Simulation summary

With DFT (r2SCAN), we obtain for Mg3CdTe2S2 (Cmm2) an average distance from S to its 4 nearest neighbors of 2.527 Å.